{"formula": "VIr2", "sg": "I41/amd", "case": "(001) surface, 11.5 Å film", "xc": "PBEsol+DMFT", "electronic specific heat coefficient Cel/T [mJ/(mol K²)]": 11.667}
{"formula": "Sc6MnAs2", "sg": "P-62m", "xc": "PBEsol+DMFT", "electronic specific heat coefficient Cel/T [mJ/(mol K²)]": 11.502}
{"formula": "FeSi", "sg": "P6/mmm", "case": "on the lattice of FeGe", "observed": "FeSi (cubic, P213): Sommerfeld coefficient 5.1 mJ/(mol K²) (linear term below 0.1 K, from defect-induced carriers)", "xc": "PBEsol+DMFT", "electronic specific heat coefficient Cel/T [mJ/(mol K²)]": 45.78}
{"formula": "WNi2", "case": "(110) film, about 11 Å thick ({111} on the underlying cubic axes), with Fe for the outermost Ni", "xc": "PBEsol+DMFT", "electronic specific heat coefficient Cel/T [mJ/(mol K²)]": 19.209}